- RbCrSe2 [P-3m1]: mBEEF (remark: another spin order may be lower) total spin moment 3.0 μB per formula unit
- tungsten aluminum carbide WAlC2 [P63/mmc]: DFT (r2SCAN) total spin moment 0.00 μB per formula unit
- NpCl3 [P63/m]: PBEsol+SOC (remark: other calculations of this phase find no net moment) total spin moment 3.69 μB per formula unit
- YV3B4O12 [R32]: DFT (r2SCAN) (remark: another spin order may be lower) total spin moment 2.0 μB per formula unit
- K4Ca2Co9Ni4Sb [I4/mcm]: DFT (r2SCAN) (remark: the magnetic order is undecided) total spin moment 18.25 μB per formula unit
- CrFe2Cu intermetallic [I4/mmm]: DFT (PBEsol) (remark: doubtful; another spin order may be lower) total spin moment 2.29 μB per formula unit
- RbPbIO6 [P6322]: r2SCAN+rVV10 total spin moment 0.00 μB per formula unit
- fluorite-type PtSn2 [Fm-3m]: DFT (r2SCAN) total spin moment 0.00 μB per formula unit
- SrNi4O8 [R-3m]: r2SCANh total spin moment 0.00 μB per formula unit
- FeCo5Ga2 [I4/mmm]: r2SCAN+rVV10 total spin moment 10.89 μB per formula unit
- Mg2CdTeSe2 [Imm2]: r2SCAN+rVV10 total spin moment 0.00 μB per formula unit
- Co7Sn intermetallic [Fm-3m]: optB88-vdW+SOC (remark: another spin order may be lower) total spin moment 9.82 μB per formula unit